compound	space group	expt.	theory	energy of formation [eV per atom]
MgCaSrP<sub>2</sub>	Cmc2<sub>1</sub>	-	mBEEF	-1.23
W<sub>7</sub>V<sub>2</sub>	P-3m1	-	r2SCAN meta-GGA	-0.09
Sc<sub>3</sub>CoO<sub>6</sub>	R-3	-	r2SCAN meta-GGA	-3.20
cubic GeTe	Fm-3m	GeTe (R3m): formation enthalpy -33.4 kJ/mol (298 K)	rev-vdW-DF2	-0.09
Sr<sub>2</sub>BaSiO	P4/mmm	-	r2SCAN+rVV10	-1.45
CsCl-type TmCd	Pm-3m	-	PBE+D3	-0.33
Zn<sub>2</sub>RaP<sub>2</sub>	P-3m1	-	DFT (PBEsol)	-0.58
TaNb5	P-3m1	-	PET-OMat-S (machine-learned potential)	0.00